First-principles data

Task: estimate the r2SCAN result for the (102) facet of Mg$_2$AgSn in P4/mmm (Mg-terminated, with AgSn beneath).
Answer: E$_{vac}$ − E$_F$ 3.98 eV

Task: estimate the r2SCAN result for Y$_4$PdAg$_2$Al in R$\bar{3}$m.
Answer: formation energy from the elements -0.50 eV per atom

Task: estimate the r2SCAN+U result for Na$_2$Li$_2$NpO$_4$ in C2/m.
Answer: absolute local spin moment on Np including SOC 2.41 μ_B

Task: estimate the r2SCAN+rVV10 result for InGa$_2$PaCl$_8$ in P2/m.
Answer: formation energy relative to the convex hull 135 meV per atom, cohesive energy (E$_{coh}$) 3.65 eV per atom, mass density 3.45 g/cc and formation enthalpy with spin-orbit coupling -1.483 eV per atom